DFT results

| formula | space group | case | functional | remark | binding energy (positive if they attract) (Si_Hf(-2) + Sr_Hf(-2) → Si_Hf–Sr_Hf(-4)) [eV] |
|---|---|---|---|---|---|
| HfO₂ | Pca2₁, orthorhombic | substitutional silicon on the hafnium site complexed with substitutional strontium on the hafnium site (Si_Hf–Sr_Hf) | PBE0 | some electrons of Si_Hf–Sr_Hf(-4) may be the host's own | -0.10 |